Zr5VSb2 (space group I4/mcm) was studied in r2SCAN, where its total spin moment equals 0.00 μB per formula unit.
ZrSeS (space group P-3m1) was studied in r2SCAN, where its total spin moment equals 0.00 μB per formula unit.
CaMnCr2O6 (space group Amm2) was studied in PBEsol, where its total spin moment equals 3.0 μB per formula unit.
Within r2SCAN, CaIrSi2 (space group Cmcm) is found to have a total spin moment of 0.00 μB per formula unit.
Within r2SCAN, HoCuSnCl6 (space group P3) (remark: 4f moments left out) is found to have a total spin moment of 0.00 μB per formula unit.
Be4PoSe3 (space group Pmn21) was studied in r2SCAN+rVV10, where its total spin moment equals 0.00 μB per formula unit.
Within HSE06, VCr3Se5S (space group P1) (remark: another spin order may be lower) is found to have a total spin moment of 11.0 μB per formula unit.
Within r2SCAN+U, Ba3FeNb2O9 (space group C2/m) is found to have a total spin moment of 0.00 μB per formula unit.
Within HSE06, KLa2RuO6 (space group C2/m) (remark: not the ground state) is found to have a total spin moment of 3.0 μB per formula unit.
Within r2SCAN, SnTe3O8 (space group Ia-3) is found to have a total spin moment of 0.00 μB per formula unit.
Fe2CoNi (space group P4/mmm) was studied in LAK, where its total spin moment equals 8.61 μB per formula unit.
Within AM05, Cu2MnZrS4 (space group Fmm2) is found to have a total spin moment of 0.00 μB per formula unit.
TlPbTeI (space group Ama2) was studied in r2SCAN+rVV10, where its total spin moment equals 0.00 μB per formula unit.
Within r2SCAN, Ir4Cu (space group P-3m1) is found to have a total spin moment of 0.00 μB per formula unit.
Co2Fe2PtNi3 (space group I4mm) was studied in PBEsol (remark: another spin order may be lower), where its total spin moment equals 11.26 μB per formula unit.
Within r2SCAN, AcHfTaO6 (space group P312) is found to have a total spin moment of 0.00 μB per formula unit.
KReCl6 (space group Fm-3m) was studied in r2SCAN (remark: another spin order may be lower), where its total spin moment equals 2.0 μB per formula unit.
Within r2SCAN, Dy4NiHg (space group F-43m) (remark: 4f moments left out) is found to have a total spin moment of 0.00 μB per formula unit.
Within r2SCAN, Cs4I3Cl (space group P4/mmm) is found to have a total spin moment of 0.00 μB per formula unit.
Au2CoSn (space group P-6m2) was studied in PBEsol (remark: not the ground state), where its total spin moment equals 1.90 μB per formula unit.
Within PBEsol+U, CsVCl3 (space group P63/mmc) (remark: doubtful; other calculations of this phase find no net moment) is found to have a total spin moment of 3.0 μB per formula unit.
Ti2Nb2GaC3 (space group P63/mmc) was studied in r2SCAN, where its total spin moment equals 0.00 μB per formula unit.
RbK2Mn3F9 (space group P63/mmc) was studied in r2SCAN, where its total spin moment equals 0.00 μB per formula unit.
BaTi4Se8 (space group R-3m) was studied in r2SCAN+rVV10 (remark: the magnetic order is undecided), where its total spin moment equals 1.92 μB per formula unit.